Simulation summary

Q: What does r2SCAN give for the (10-11) surface of Ga7Al9SiAs15 [R3m] (remark: on the Ga2Al2SiAs3 side of (10−11), with the saddle 0.61 eV below the gas)?
A: The barrier to splitting gaseous NH3 in r2SCAN is 0.00 eV.

Q: What does r2SCAN give for the (0001) face of MgTi3Co4 [R-3m, No. 166] (remark: on the Co side of (0001), with the saddle 0.66 eV below the gas)?
A: The barrier to splitting gaseous NH3 in r2SCAN is 0.00 eV.